Computed values

| crystal | space group | functional | ⟨q_Bader⟩(Hf) [e] | ⟨q_Bader⟩(Zr) [e] | ⟨q_Bader⟩(Al) [e] |
|---|---|---|---|---|---|
| AlZr2Hf3 | Cmmm | DFT (r2SCAN) | 0.05 | 0.46 | -1.06 |